Cr1 O1 Se2 Y1 (C2/m, no. 12) by DFT-r2SCAN -> energy above hull (E_hull) 36 meV atom⁻¹, cohesive energy of the solid 5.19 eV/atom, total density of states (TDOS) at E_F 0.04 per eV per atom, Sommerfeld constant without mass enhancement 0.45 mJ/(mol K²), mass density 5.94 g cm⁻³
CaCrAs2 (R-3m) by DFT-r2SCAN -> energy above hull (E_hull) 77 meV atom⁻¹, cohesive energy of the solid 3.60 eV/atom, total density of states (TDOS) at E_F 0.39 per eV per atom, Sommerfeld constant without mass enhancement 3.68 mJ/(mol K²), mass density 4.86 g cm⁻³